Computed values

Au3AlO2 (space group R-3m) / r²SCAN / unit cell volume (hexagonal axes): 238.7 Å³ / number of atoms in the cell: 18 / volume per atom: 13.26 Å³
Sr2Pt4SnGeSi2 (space group P-4m2) / r²SCAN / unit cell volume: 197.6 Å³ / number of formula units Z: 1 / volume per atom: 19.76 Å³
Ni$_{3}$Sn (space group No. 139) / MACE-MPA-0 (machine-learned potential) / unit cell volume: 103.7 Å³ / number of formula units Z: 2
VAu$_{7}$ (space group No. 139) / GGA-PBEsol / unit cell volume (Z = 2): 266.7 Å³ / volume per atom: 16.67 Å³
Ru2Co5Ni (space group I4/mmm) / DFT-LDA / unit cell volume: 170.7 Å³ / number of formula units Z: 2
Ni$_{3}$Sn$_{2}$Sb$_{2}$ (space group No. 12) / GGA-PBE / unit cell volume (Z = 2): 260.9 Å³ / volume per atom: 18.64 Å³
SiOS (space group No. 148) / r²SCAN / unit cell volume (hexagonal axes): 1045 Å³ / number of formula units Z: 18
PdAuCu3 (space group C2/c) / r²SCAN / unit cell volume (20 atoms): 268.2 Å³
PdBi$_{2}$S$_{6}$ (space group No. 12) / DFT-LDA / unit cell volume (Z = 2): 408.4 Å³
SrSc$_{2}$O$_{4}$ (space group No. 63) / PET-OMAD-S+D3(BJ) (machine-learned potential) / unit cell volume (Z = 4): 338.7 Å³ / volume per atom: 12.10 Å³
Ca$_{5}$As$_{4}$P$_{4}$ (space group No. 12) / r²SCAN / unit cell volume: 620.9 Å³ / number of atoms in the cell: 26
Hf2MoPt (space group P4/mmm) / DFT-LDA / unit cell volume (Z = 1): 68.74 Å³
SiO2 (space group C2) / DFT-LDA / unit cell volume: 392.6 Å³ / number of atoms in the cell: 24
Mg2Si2As3P (space group C2) / r²SCAN / unit cell volume: 363.5 Å³ / number of atoms in the cell: 16
TaRh (space group No. 123) / HSE12 / unit cell volume (2 atoms): 30.90 Å³ / volume per atom: 15.45 Å³
CaZr$_{2}$Pt$_{2}$ (space group No. 139) / MS1 / unit cell volume: 229.0 Å³ / number of formula units Z: 2
RbSbTe$_{2}$ (space group No. 160) / HSE / unit cell volume (hexagonal axes): 448.9 Å³ / number of formula units Z: 3
SrAg$_{2}$GeS$_{4}$ (space group No. 23) / r2SCAN+rVV10 / unit cell volume: 354.1 Å³ / number of formula units Z: 2
TiZr$_{4}$S$_{3}$Se$_{7}$ (space group No. 156) / r2SCAN+rVV10 / unit cell volume: 361.6 Å³ / number of formula units Z: 1
Mg$_{6}$TlGaN (space group No. 216) / HSE / unit cell volume: 670.6 Å³ / number of atoms in the cell: 36
V5Ir4Pd (space group P4/mmm) / GGA-PBEsol / unit cell volume: 135.2 Å³ / number of atoms in the cell: 10
Mg7Sn (space group P-6m2) / GGA-PBEsol / unit cell volume: 179.4 Å³ / number of formula units Z: 1
Cs$_{2}$AgAu (space group No. 38) / GGA-PBE / unit cell volume: 352.6 Å³ / number of formula units Z: 2
rocksalt NaBr / PET-OMat-S+D3(BJ) (machine-learned potential) / unit cell volume (8 atoms): 204.7 Å³ / volume per atom: 25.59 Å³